First-principles data

BaPbIn4O8 (barium lead indium oxide) (space group P2/m) | GGA-PBEsol | conventional cell volume 230.3 Å³ | number of atoms in the cell 14
MgSiAs2 (space group R-3m) | GGA-PBEsol | volume of the unit cell (hexagonal axes) 224.1 Å³ | number of atoms in the cell 12
GeSiO4 (space group P2221) | MS1 | cell volume 186.1 Å³ | number of formula units Z 2
SrNdFeO4 (strontium neodymium iron oxide) (space group Cmcm) | r²SCAN+U | volume of the conventional unit cell (Z = 4) 373.5 Å³
Mn4OF6 (space group P42/nmc) | HSE | volume of the conventional unit cell 266.2 Å³ | number of formula units Z 2
HfZr2C3 (space group I4/mmm) | GGA-PBEsol | volume of the unit cell (12 atoms) 150.7 Å³
FeIr3 (space group I4/mmm) | SevenNet-l3i5 (machine-learned potential) | unit cell volume (Z = 2) 109.9 Å³
C2Cl6 (space group R-3) | optB86b-vdW | cell volume (hexagonal axes) 526.8 Å³ | number of formula units Z 3 | volume per atom 21.95 Å³
PdCu3 intermetallic (space group R-3m) | r²SCAN | unit cell volume (hexagonal axes) 149.9 Å³ | number of formula units Z 3
Ti2NAs (space group P63/mmc) | HSE | volume of the unit cell 100.8 Å³ | number of atoms in the cell 8 | volume per atom 12.59 Å³
GaSiSbN4 (space group R3) | TM (remark: doubtful: the cell isn't fully relaxed) | unit cell volume (hexagonal axes, Z = 3) 358.7 Å³ | volume per atom 17.08 Å³
W3Mo5N8 (space group P3m1) | GGA-PBEsol | cell volume V (16 atoms) 158.0 Å³
Sn2GeSiO8 (space group I-4) | LDA | unit cell volume 234.9 Å³ | number of atoms in the cell 24 | volume per atom 9.786 Å³
Ir4Ge3 (space group P21/m) | r²SCAN | cell volume (Z = 10) 1087 Å³
CaCu6Ga2 intermetallic (space group P4/mmm) | r²SCAN | unit cell volume 133.2 Å³ | number of atoms in the cell 9
LuAu2 intermetallic (space group I4/mmm) | PET-MAD (a learned potential that was trained on r²SCAN), at its own relaxed structure and not DFT's | volume of the conventional unit cell (6 atoms) 118.0 Å³ | volume per atom 19.67 Å³
Cd2HgMg2S4Se (space group Imm2) | GGA-PBEsol | unit cell volume 393.3 Å³ | number of formula units Z 2
Mn4Ru8SbAs3 (space group Pm-3m) | GGA-PBEsol | cell volume V 217.3 Å³ | number of atoms in the cell 16
MgLa2ZrO6 (magnesium lanthanum zirconium oxide) (space group R3) | r²SCAN (remark: doubtful) | volume of the unit cell (hexagonal axes, 30 atoms) 395.7 Å³ | volume per atom 13.19 Å³
Sr3Ga2O6 (strontium gallium oxide) (space group R-3) | HSEsol | conventional cell volume (hexagonal axes, 99 atoms) 1562 Å³
LaRhSn2 intermetallic (space group P21/m) | PET-OMat-S (machine-learned potential) | unit cell volume 191.8 Å³ | number of formula units Z 2 | volume per atom 23.98 Å³
PdBi2 intermetallic (space group Fm-3m) | r²SCAN | unit cell volume (Z = 4) 315.2 Å³
Ac4AsPH4Br2 (space group C2/m) | PET-MAD-S 1.6 (machine-learned potential) | conventional cell volume 544.4 Å³ | number of atoms in the cell 24 | volume per atom 22.69 Å³
ScFeCo2C (space group P4/mmm) | r²SCAN (remark: doubtful) | unit cell volume (Z = 1) 55.02 Å³
FeB2O4 (space group I-4) | r²SCAN+U | unit cell volume 119.3 Å³ | number of formula units Z 2
Cu2HgSnSe4 (copper mercury tin selenide) (space group Fmm2) | GGA-PBEsol | volume of the unit cell (32 atoms) 774.9 Å³
Cd3InGa2P3Se3 (space group Cm) | PET-OMAD-S (machine-learned potential) | volume of the conventional unit cell 590.6 Å³ | number of atoms in the cell 24
Sr2Sb (strontium antimonide) (space group I4/mmm) | r²SCAN+rVV10 | volume of the conventional unit cell (Z = 4) 445.8 Å³
PbCd4SeTe4 (space group R3m) | GGA-PBEsol | unit cell volume (hexagonal axes, Z = 3) 1046 Å³ | volume per atom 34.88 Å³
CaLaTeSe (space group R3m) | r²SCAN | cell volume (hexagonal axes, Z = 3) 361.4 Å³
MgZn3S2Se2 (space group P3m1) | PBE+D3(BJ) | unit cell volume 174.0 Å³ | number of atoms in the cell 8
ScCoC2 (scandium cobalt carbide) (space group Amm2) | r²SCAN | volume of the conventional unit cell (8 atoms) 83.36 Å³